Calculated properties

* CuRh2O4 (I41/amd): r²SCAN ideal tensile strength along c 1.60 GPa